Within LDA, tetragonal AsBiIn2 (P-4m2) is found to have a volume of the conventional unit cell (Z = 1) of 129.4 Å³. Fr2Rb2Ag4TeSe3 (Cm) was studied in PBEsol, where its volume of the unit cell (24 atoms) equals 758.8 Å³. Within PBE, orthorhombic MoS9W2 (Cmmm) is found to have a volume of the conventional unit cell (Z = 2) of 673.0 Å³. Within MACE-MPA-0 (machine-learned potential), Al4InNAs4 (Imm2) is found to have a volume of the conventional unit cell (Z = 2) of 430.0 Å³. CaNb2Ir2 (I4/mmm) was studied in LDA, where its volume of the unit cell equals 197.7 Å³ and its number of atoms in the cell equals 10. trigonal Bi3O18Si6Y (P3) was studied in r²SCANh, where its cell volume V equals 377.7 Å³, its number of formula units Z equals 1 and its volume per atom equals 13.49 Å³. K2In2SnO6 (C2/m) was studied in r2SCAN, where its conventional cell volume equals 340.8 Å³ and its number of atoms in the cell equals 22. InGaSeTe (P-3m1) was studied in PBE+D3(BJ), where its volume of the unit cell (8 atoms) equals 235.2 Å³.